Within r²SCAN, BiMg4Ni (C2/c) is found to have a total magnetic moment per formula unit of 0.00 μB.
Within r2SCAN+rVV10, Br9Cs3Nb2 (P63/mmc) is found to have a total magnetic moment per formula unit of 0.00 μB.
Within v2-sregTM, AsFeNi5 (P4/mmm) (remark: other calculations of this phase find no net moment) is found to have a total magnetic moment per formula unit of 4.91 μB.
VZrCrRu (P4mm) was studied in PBEsol, where its total magnetic moment per formula unit equals 0.43 μB.
GaHf2 (I4/mcm) was studied in r²SCAN, where its total magnetic moment per formula unit equals 0.00 μB.
Within LDA, F6MgMo (R-3) is found to have a total magnetic moment per formula unit of 2.0 μB.
SrHfCoAs2 (I-4m2) was studied in PBEsol (remark: another spin order may be lower), where its total magnetic moment per formula unit equals 0.92 μB.
CoFe3 (Immm) was studied in PBEsol, where its total magnetic moment per formula unit equals 9.31 μB.
Within PBEsol, Ge3Ta3TiV2 (Amm2) (remark: another spin order may be lower) is found to have a total magnetic moment per formula unit of 2.21 μB.
Within r2SCAN+rVV10, Hg3Te4Zn (P-43m) is found to have a total magnetic moment per formula unit of 0.00 μB.
Within HSE06, VWSe2Te2 (P-6m2) (remark: another spin order may be lower) is found to have a total magnetic moment per formula unit of 1.00 μB.
Within r²SCAN, Cl6MnPb (R3) (remark: another spin order may be lower) is found to have a total magnetic moment per formula unit of 3.00 μB.
LuFeC2 (P4/nmm) was studied in HSE03 (remark: another spin order may be lower), where its total magnetic moment per formula unit equals 1.64 μB.
Within r2SCAN+rVV10, Ba2PdTiO6 (Fm-3m) is found to have a total magnetic moment per formula unit of 0.00 μB.
Within PBE, AlAu2Mn (Fm-3m) is found to have a total magnetic moment per formula unit of 3.87 μB.
FeNi3 (P-6m2) was studied in PBEsol, where its total magnetic moment per formula unit equals 4.40 μB.
AsCu2F6 (C2/c) was studied in r2SCAN+rVV10, where its total magnetic moment per formula unit equals 1.00 μB.
Cu2TiZr (Fm-3m) was studied in r²SCAN, where its total magnetic moment per formula unit equals 1.83 μB.
SrGaIrO6 (P312) was studied in r²SCAN (remark: the magnetic order is undecided), where its total magnetic moment per formula unit equals 0.00 μB.
Within r²SCAN, KCaSCl (Pnma) is found to have a total magnetic moment per formula unit of 0.00 μB.
Within r²SCAN, Ca9Pd (Pnma) (remark: the magnetic order is undecided) is found to have a total magnetic moment per formula unit of 0.07 μB.
Within r²SCAN, AgF6Rb2Zn (I4/mmm) is found to have a total magnetic moment per formula unit of 0.00 μB.
Within MGGAC, Co3Ga (I4/mmm) is found to have a total magnetic moment per formula unit of 4.60 μB.
Within r2SCAN+rVV10, pyrochlore Hg2O7Ru2 is found to have a total magnetic moment per formula unit of 0.00 μB.
Within r²SCAN, Tl5Pd2F13 (I4/mmm) is found to have a total magnetic moment per formula unit of 0.00 μB.
Br3RbTl (P4mm) was studied in r2SCAN+rVV10, where its total magnetic moment per formula unit equals 0.00 μB.
Within r²SCAN, AlBO8Rb2Ti2 (P3) is found to have a total magnetic moment per formula unit of 0.00 μB.
Within r²SCAN, MnScSi2Zr (C2/m) is found to have a total magnetic moment per formula unit of 0.00 μB.
Within PBEsol, Ca2O4Os (Cmce) (remark: another spin order may be lower) is found to have a total magnetic moment per formula unit of 0.76 μB.
Within r2SCAN+rVV10, GeS2 (P21/m) is found to have a total magnetic moment per formula unit of 0.00 μB.
Within r²SCAN, lanthanum tungsten nitride (C2/c) is found to have a total magnetic moment per formula unit of 0.00 μB.
Within r²SCAN, FeMg2Sc2 (I4/mmm) is found to have a total magnetic moment per formula unit of 0.00 μB.